First-principles data

Calculations on rhombohedral Fe₆CoPt₁₂ (R-3, rhombohedral) with DFT-r2SCAN yield a shortest Fe–Pt bond length of 2.64 Å and a shortest Co–Pt bond length of 2.76 Å.